DFT results

r²SCAN+U gives FeSbO4 (Cmmm) (at 300 K) a lattice thermal conductivity of 29 W/(m K), an isotopically pure lattice thermal conductivity of 30 W/(m K), a lattice thermal conductivity in 100 nm grains of 17 W/(m K), a lattice thermal diffusivity of 11 mm²/s, an isochoric heat capacity of 2.74 MJ/(m³ K) and a heat capacity weighted anharmonic linewidth percent of frequency of 0.98.
r²SCAN+rVV10 predicts that ThPo2Br2 (C2/m) (calculated at 300 K) has a lattice thermal conductivity (a) of 1.2 W/(m K), a lattice thermal conductivity (b) of 1.0 W/(m K) and a lattice thermal conductivity (c) of 0.97 W/(m K).
DFT (r2SCAN) predicts that Tb2OS2 (P21/c) (calculated at 600 K) has a lattice thermal conductivity of 1.9 W/(m K), an isotopically pure lattice thermal conductivity of 1.9 W/(m K), a lattice thermal conductivity in 100 nm grains of 1.5 W/(m K), a lattice thermal diffusivity of 0.94 mm²/s, an isochoric heat capacity of 2.06 MJ/(m³ K) and a heat capacity weighted anharmonic linewidth percent of frequency of 3.4.
DFT (r2SCAN) gives Sr2Al2SiO7 (P21) (at 300 K) a lattice thermal conductivity of 4.0 W/(m K), an isotopically pure lattice thermal conductivity of 4.0 W/(m K), a lattice thermal conductivity in 100 nm grains of 2.6 W/(m K), a lattice thermal diffusivity of 1.9 mm²/s, an isochoric heat capacity of 2.14 MJ/(m³ K) and a heat capacity weighted anharmonic linewidth percent of frequency of 1.7.